r2SCAN gives CrAsS in Pca21 a main component V_zz of the EFG tensor at Cr of -0.124 ×10²¹ V/m², a quadrupole asymmetry parameter for chromium of 0.92, a Cr quadrupolar coupling constant C_Q (absolute value) of 0.450 MHz, a highest-frequency Cr NQR line of 0.255 MHz, a main component V_zz of the EFG tensor at As of 36.9 ×10²¹ V/m² and a quadrupole asymmetry parameter for arsenic of 0.05. r2SCAN gives Y₃NbPt₁₂ in P4/mmm, No. 123 a main component V_zz of the EFG tensor at Nb of -2.16 ×10²¹ V/m², a quadrupole asymmetry parameter for niobium of 0.00, a Nb quadrupolar coupling constant C_Q (absolute value) of 16.8 MHz and a highest-frequency Nb NQR line of 2.79 MHz. r²SCAN+U predicts that MoF3 in Pm-3m has a main component V_zz of the EFG tensor at Mo of 0.00 ×10²¹ V/m², a main component V_zz of the EFG tensor at F of 13.6 ×10²¹ V/m² and a quadrupole asymmetry parameter for fluorine of 0.00. r2SCAN gives CsK₂CdH₅ in I4/mcm, No. 140 a main component V_zz of the EFG tensor at Cs of -5.06 ×10²¹ V/m², a quadrupole asymmetry parameter for cesium of 0.00, a Cs quadrupolar coupling constant C_Q (absolute value) of 0.420 MHz, a highest-frequency Cs NQR line of 0.090 MHz, a main component V_zz of the EFG tensor at K of -1.41 ×10²¹ V/m² and a quadrupole asymmetry parameter for potassium of 0.44. r2SCAN predicts that Sc₂HfC₂ in R-3m, No. 166 has a main component V_zz of the EFG tensor at Sc of 0.35 ×10²¹ V/m², a quadrupole asymmetry parameter for scandium of 0.00, a Sc quadrupolar coupling constant C_Q (absolute value) of 1.88 MHz, a highest-frequency Sc NQR line of 0.403 MHz, a main component V_zz of the EFG tensor at Hf of -3.37 ×10²¹ V/m² and a quadrupole asymmetry parameter for hafnium of 0.00. r2SCAN gives La3Cu2Zn3 in Cmcm a main component V_zz of the EFG tensor at Cu of 5.66 ×10²¹ V/m², a quadrupole asymmetry parameter for copper of 0.07, a Cu quadrupolar coupling constant C_Q (absolute value) of 30.1 MHz and a highest-frequency Cu NQR line of 15.1 MHz. r2SCAN gives BaNi₂Ge₂ in Cmcm, No. 63 a main component V_zz of the EFG tensor at Ba of -13.0 ×10²¹ V/m², a quadrupole asymmetry parameter for barium of 0.76, a Ba quadrupolar coupling constant C_Q (absolute value) of 74.5 MHz, a highest-frequency Ba NQR line of 40.6 MHz, a main component V_zz of the EFG tensor at Ni of 3.04 ×10²¹ V/m² and a quadrupole asymmetry parameter for nickel of 0.22. r²SCAN+U gives CuCd₂V₂O₈ in P-1, No. 2 a main component V_zz of the EFG tensor at V of 1.65 ×10²¹ V/m², a quadrupole asymmetry parameter for vanadium of 0.55, a V quadrupolar coupling constant C_Q (absolute value) of 2.07 MHz and a highest-frequency V NQR line of 0.430 MHz. r2SCAN predicts that YbCrPoO₆ in P-31c, No. 163 has a main component V_zz of the EFG tensor at Cr of -0.43 ×10²¹ V/m², a quadrupole asymmetry parameter for chromium of 0.98, a Cr quadrupolar coupling constant C_Q (absolute value) of 1.56 MHz, a highest-frequency Cr NQR line of 0.895 MHz, a main component V_zz of the EFG tensor at Po of 10.9 ×10²¹ V/m² and a quadrupole asymmetry parameter for polonium of 0.41. r2SCAN predicts that LaAgSi in Immm has a main component V_zz of the EFG tensor at Si of 1.89 ×10²¹ V/m² and a quadrupole asymmetry parameter for silicon of 0.46. r2SCAN gives TlCuZrSe₃ in Cmcm, No. 63 a main component V_zz of the EFG tensor at Zr of 2.37 ×10²¹ V/m², a quadrupole asymmetry parameter for zirconium of 0.84, a Zr quadrupolar coupling constant C_Q (absolute value) of 10.1 MHz and a highest-frequency Zr NQR line of 2.74 MHz. r2SCAN gives Sc₂AuAl in P4/mmm, No. 123 a main component V_zz of the EFG tensor at Sc of 0.31 ×10²¹ V/m², a quadrupole asymmetry parameter for scandium of 0.00, a Sc quadrupolar coupling constant C_Q (absolute value) of 1.63 MHz, a highest-frequency Sc NQR line of 0.350 MHz, a main component V_zz of the EFG tensor at Al of -1.30 ×10²¹ V/m² and a quadrupole asymmetry parameter for aluminum of 0.00.